Compound & Space group & Case & Theory & Remark & Result \\
\hline
K2HoWO4(PO4) & Ibca & - & r²SCAN & - & principal EFG component V$_{zz}$ at the K site -2.55 ×10²¹ V/m²; electric field gradient asymmetry η at the potassium nucleus 0.31; magnitude of the K quadrupole coupling constant 3.71 MHz; highest-frequency K NQR line 1.89 MHz; principal EFG component V$_{zz}$ at the W site 8.02 ×10²¹ V/m²; electric field gradient asymmetry η at the tungsten nucleus 0.76 \\
corundum (Al$_{2}$O$_{3}$) & - & F substitutional on O complexed with a Mg substitutional on Al & r²SCAN & - & minimum energy found with respect to the nearest pair for charge 0 and defect–defect distance 3.22 Å 0.37 eV; minimum energy found with respect to the nearest pair for charge 0 and defect–defect distance 3.43 Å 0.40 eV; minimum energy found with respect to the nearest pair for charge 0 and defect–defect distance 3.56 Å 0.41 eV; minimum energy found with respect to the nearest pair for charge 0 and defect–defect distance 3.86 Å 0.33 eV; minimum energy found with respect to the nearest pair for charge 0 and defect–defect distance 4.16 Å 0.27 eV; minimum energy found with respect to the nearest pair for charge 0 and defect–defect distance 4.33 Å 0.37 eV \\
PtCu$_{2}$Al & P4/mmm, #123 & - & EAM (force field) & doubtful: it relaxed to a cell whose proportions differ from the given one's by over 8%; without LO-TO splitting & highest optical phonon frequency at Γ 302 cm⁻¹ \\
La$_{3}$SnSb & Cmmm, #65 & - & r2SCAN+rVV10 & - & elastic constant C$_{44}$ 30.3 GPa; elastic constant C$_{55}$ 31.1 GPa; elastic constant C$_{66}$ 33.1 GPa \\
melt-quenched amorphous O$_{0.625}$Al$_{0.25}$Hf$_{0.125}$ & - & I substitutional on O, mean over sites & HSE06 & this method failed its lab check; a learned potential made the glass; only 3 of 6 sites gave a value & effective Hubbard correlation energy U of the defect in the 0 charge state -0.02 eV \\
PbTe$_{5}$O$_{11}$ & C2/c, #15 & - & r²SCAN & - & number of electrons in occupied 6s states per Pb atom 1.9; centre of gravity of the occupied Pb 6s states with respect to the top of the valence band -5.35 eV; number of electrons in occupied 6p states per Pb atom 0.9; centre of gravity of the occupied Pb 6p states with respect to the top of the valence band -3.09 eV; number of electrons in occupied 5s states per Te atom 1.4; centre of gravity of the occupied Te 5s states with respect to the top of the valence band -8.31 eV \\
TlCuTiTe3 & P21/m & - & r2SCAN+rVV10 & - & principal EFG component V$_{zz}$ at the Ti site -2.19 ×10²¹ V/m²; electric field gradient asymmetry η at the titanium nucleus 0.18; magnitude of the Ti quadrupole coupling constant 13.1 MHz; highest-frequency Ti NQR line 2.80 MHz \\
FrTiSe$_{2}$ & C2/c, #15 & - & r2SCAN+rVV10 & - & number of electrons in occupied 3d states per Ti atom 2.7; centre of gravity of the occupied Ti 3d states with respect to the top of the valence band -2.03 eV; number of electrons in occupied 4p states per Se atom 4.8; centre of gravity of the occupied Se 4p states with respect to the top of the valence band -2.73 eV \\
Sc$_{4}$O$_{5}$ & I4/m, #87 & - & r²SCAN & - & formation energy per atom -3.48 eV/atom \\
CaPd$_{4}$Zn$_{2}$ & Fmmm, #69 & - & r²SCAN & - & minimum palladium–zinc bond distance d$_{min}$ 2.50 angstrom; minimum calcium–palladium bond distance d$_{min}$ 2.75 angstrom \\
Sn$_{6}$As$_{5}$ & C2/m, #12 & - & r2SCAN+rVV10 & - & unscreened free-electron (Drude) plasma energy 4.86 eV; minimum Drude plasma frequency over polarization directions 4.21 eV; lowest volume plasmon energy E$_{p}$ 15.48 eV; plasmonic quality factor −ε$_{1}$/ε$_{2}$ at 633 nm 0.36; solar absorptance of an opaque sample 29 %; VLT (10 nm film) 12 % \\
Na$_{2}$Ca$_{3}$Si$_{6}$O$_{16}$ & P$\bar{1}$, #2 & antisite Na on the Ca sublattice, site 2i at 0.47 0.62 0.62 & r2SCAN with HSE06 band edges & further charges may be stable & emission FWHM at room temperature for electron capture in charge state 0 0.81 eV \\